| formula | symmetry | system | functional | remark | result | measured |
|---|---|---|---|---|---|---|
| SiN:H glass (43 at.% Si, 31 at.% N and 26 at.% H, density 1.986 g/cm³) | - | - | r²SCAN+rVV10 | a learned potential made the glass | ion-clamped dielectric constant 5.15; static dielectric constant 7.61 | - |
| intermetallic HfMnAl | #74 | double counting: fixed, bands: r2scan, kelvin: 600 | r²SCAN+DMFT at 600 K with a fixed double counting, paramagnetic | - | DMFT spectral gap in the paramagnetic state 0.0 eV; maximum DMFT instantaneous local moment √⟨m_z²⟩ 2.37 Bohr magnetons | - |
| ZnTiN2 | I-42d | (102) surface, ending in ZnTiN2 over ZnTiN2 | DFT-r2SCAN | - | outward relaxation of surface Ti atoms relative to the slab center 0.00 angstrom; outward relaxation of surface Zn atoms relative to the slab center -0.29 angstrom | - |
| intermetallic Ba₂PtIn₇ | #115 | - | DFT-r2SCAN | - | Drude plasma frequency 4.21 eV; √⟨v_F²⟩ 7.04 ×10⁵ m/s; electrical resistivity times electron MFP 21.1 ×10⁻¹⁶ Ω m²; lowest plasma frequency ωp 2.92 eV; maximum plasma energy ħω_p 4.73 eV; ρ × λ (best axis) 16.9 ×10⁻¹⁶ Ω m² | - |
| barium holmium indium selenide (Ba₂HoInSe₅) | #36 | - | r²SCAN+rVV10 | 4f levels left out | band gap pressure coefficient -17.4 meV/GPa; theoretical volume deformation potential of the band gap aV 0.70 eV; theoretical slope of the minimum direct gap vs. ln(V/V0) 0.70 eV; bulk modulus under hydrostatic loading 40.1 GPa | - |
| Sr₂MgSbAs | #36 | - | r²SCAN+rVV10 | - | theoretical lowest direct bandgap 1.34 eV; bandgap calculated with spin–orbit coupling (SOC) 1.13 eV | - |
| Ba₃Rh(CN)₃ | #176 | - | DFT-r2SCAN | - | clamped-ion dielectric permittivity ε(∞) 6.08; ε_ion 7.66; RI 2.46; refractive index anisotropy (Δn) 0.198; below-bandgap Fresnel reflectance 0.179; electronic part of the polarisability (αel) 32.5 Å³ per formula unit | - |
| rubidium potassium neptunium selenide (Rb₃KNp₂Se₆) | #12 | neptunium-237 Mössbauer spectra | r²SCAN+rVV10 | - | Np isomer shift relative to NpAl₂ 0.00 mm/s | - |
| C₈H₁₄O₄ | #1 | ε_biax = -1% in the (010) plane | r²SCAN+D3(BJ) | doubtful | hole effective mass (harmonic mean over directions) 4.076 mₑ | - |
| MgZrRhPt | F-43m | - | DFT-r2SCAN | - | volume 16.7 A^3/atom | - |
| intermetallic MnFe₇ | #229 | - | DFT-PBEsol | - | magnetic moment 1.96 μ_B/atom | - |
| yttrium palladium germanide (YPd₂Ge₂) | #139 | - | DFT-r2SCAN | - | ⟨q_Bader⟩(Y) 1.78 e; ⟨q_Bader⟩(Pd) -0.63 e; ⟨q_Bader⟩(Ge) -0.25 e | - |
| intermetallic Mg₄NbPd₅ | #123 | - | DFT-r2SCAN | - | nearest-neighbour Mg–Pd distance 2.73 angstrom; nearest-neighbour Nb–Pd distance 2.83 angstrom | - |
| SrZrF6 | Cmme | Al on Zr's site | r²SCAN with HSE06 band edges | further charges may be stable | no. of unpaired e⁻ (charge 0) 1; no. of unpaired e⁻ (charge -1) 0.00 | - |
| barium tin bismuth arsenide (Ba₂SnBiAs) | #11 | at 300 kelvin | r²SCAN+rVV10 | - | 3rd-order/2nd-order force ratio in percent for thermal displacements with classical statistics 22; four-phonon scattering as a percentage of all scattering of heat-carrying phonons 20; percent of lattice heat conduction due to interband phonon tunneling 18 | - |
| layered LiNbO₂(0001) with a tetragonal TiAl₃(101) overlayer | - | - | r²SCAN+rVV10 | this method failed a lab check: work of separation | work of separation 0.71 J m-2 | - |
| indium hafnium telluride (InHfTe₂) | #160 | - | r²SCAN+rVV10 | - | total DOS at the Fermi energy calculated with SOC 0.44 per eV per atom | - |
| Rb2Au3Tl | Pmma | electrons | HSE06+SOC | - | thermopower S with 1e+18 carriers/cm³ at room temperature -4 μV K⁻¹; thermopower S with 1e+19 carriers/cm³ at room temperature -4 μV K⁻¹; thermopower S with 1e+20 carriers/cm³ at room temperature -5 μV K⁻¹; thermopower S with 1e+21 carriers/cm³ at room temperature -21 μV K⁻¹ | - |
| FeTi₄(PO₄)₆ | #2 | - | r²SCAN+U and HSE06 | - | clamped-ion dielectric permittivity ε(∞) 3.35; ε_ion 8.56; RI 1.83; refractive index anisotropy (Δn) 0.022; below-bandgap Fresnel reflectance 0.086; electronic part of the polarisability (αel) 46.2 Å³ per formula unit | - |
| uranium cobalt phosphide (UCoP₂) | #129 | - | DFT-r2SCAN | - | avg. Bader vol. (U) 19.3 Å3; avg. Bader vol. (Co) 10.5 Å3; avg. Bader vol. (P) 17.3 Å3 | - |
| Bi2Mg4O9 | P-3c1 | - | DFT-HSE06 | - | theoretical lowest direct bandgap 3.03 eV; density 6.40 g/cm3; E_hull (compound itself excluded from the hull) 20 meV/atom | - |
| zinc-blende CdSe | - | - | PBEsol, with the gap widened to HSE06's | - | optical dielectric constant ε∞ with the gap opened to match HSE06 6.3; static dielectric constant with the band gap corrected to the HSE06 value 9.5 | - |
| intermetallic Y₄Pd₃Ga₁₆ | #123 | - | DFT-r2SCAN | - | volume-normalized absorption cross section of a small nanosphere in water (400–700 nm) 11 μm²/μm³; volume-normalized absorption cross section of a small nanosphere in water (700–1350 nm) 3.2 μm²/μm³ | - |
| intermetallic Y₆AgAl₅ | #65 | - | DFT-r2SCAN | - | free-carrier plasma energy without interband screening 2.86 eV; smallest eigenvalue of the unscreened plasma frequency tensor 2.73 eV; energy of the lowest-lying plasmon 13.12 eV; localized surface plasmon resonance quality factor −ε1/ε2 at 633 nm 0.03; solar absorptivity of the opaque material 44 %; daylight transmittance of a 10 nm film 20 % | - |
| Ga₅Al₂N₅AsP | #8 | - | PET-MAD-S 1.6 (machine-learned potential) | - | isotropic aggregate VP 7.032 km/s; aggregate shear-wave velocity VS 3.991 km/s; Debye temperature derived from elastic moduli 555.2 K | - |
| mercury zinc sulfide (HgZn₃S₄) | #156 | ε_biax = -1% in the (0001) plane | DFT-HSE06 | - | theoretical E_gap 1.85 eV | - |
| Sc2Co3Si | P63/mmc | In substituting for Si, 1 in 6 | rev-vdW-DF2 | doubtful: it includes the strain energy of another functional's geometry | substitution energy E_sub 2.33 eV | - |
| rubidium sodium aluminum fluoride (Rb₂NaAl₆F₂₁) | #5 | Si_Al defect, 4c site (0.19, 0.22, 0.31) | DD-RSH-CAM | By its imaginary polar vibration the perfect crystal would distort at 0 K, and these numbers are for the undistorted form | transition level (1+/1-) above Ev 11.82 eV; transition level (1+/1-) below Ec 2.76 eV | - |
| BiSbOS₂ | #129 | - | r²SCAN+D4 | - | density 6.55 g/cm3 | - |
| magnesium palladium oxide (MgPdO₃) | #161 | - | r²SCAN+rVV10 | - | density 5.79 g/cm3; E_hull (compound itself excluded from the hull) 24 meV/atom; cohesive energy 4.49 eV/atom | - |
| Mn₅(SO₄)(OH)₈ | #2 | - | r²SCAN+U | - | energy above hull (E_hull) 3 meV/atom; density 3.24 g/cm3 | density = 3.199 g/cm³ (triclinic, X-ray density from cell, X-ray diffraction) |
| B₄C | #8 | - | LAK | - | cell length a 8.784 angstrom; unit cell dimension b 5.616 angstrom; cell parameter along the c axis 5.071 angstrom; unit-cell angle β 118.90 degrees | - |